Calculated properties

Formula, Symmetry, Case, Functional, Result
RhGeO4, Cmmm, +2% uniaxial strain along [010], MACE-MPA-0 (machine-learned potential), lowest q = 0 optical phonon frequency ν_opt (minus sign if imaginary) 88.42 cm^-1
Be2CdPbSe4, I-4, -, PBEsol, lowest q = 0 optical phonon frequency ν_opt (minus sign if imaginary) 43.12 cm^-1; average high-frequency dielectric constant 8.616; direction-averaged n(0) 2.935